Task: estimate the perturbation theory (r²SCAN) result for SrSc2S4 [Pnma].
Answer: electronic permittivity, as AMSET was given it 6.5

Task: estimate the perturbation theory (r²SCAN) result for Be$_{4}$Te$_{3}$Se [P$\bar{4}$m2].
Answer: electronic permittivity, as AMSET was given it 6.6